{"formula": "W2MoSi6", "sg": "#21", "xc": "DFT (PBE)", "volume of the unit cell [Å³]": 244.6, "number of formula units Z": 2}
{"formula": "SiTeO4", "sg": "#65", "xc": "DFT (PBEsol)", "volume of the unit cell (12 atoms) [Å³]": 131.5, "volume per atom [Å³]": 10.96}
{"formula": "K2LiAs", "sg": "#63", "xc": "r2SCAN meta-GGA", "volume of the unit cell [Å³]": 484.8, "number of formula units Z": 4}
{"formula": "Ti5TaB9", "sg": "#63", "xc": "r2SCAN meta-GGA", "volume of the unit cell [Å³]": 565.2, "number of atoms in the cell": 60}